When RbDyO2 [R-3m] is calculated with DFT (r2SCAN) (remark: 4f levels left out), the band gap pressure coefficient is 8.9 meV/GPa, the computed derivative of the band gap with respect to ln V is -0.78 eV, the computed derivative of the smallest direct gap with respect to ln V is -0.12 eV and the incompressibility K is 88.6 GPa.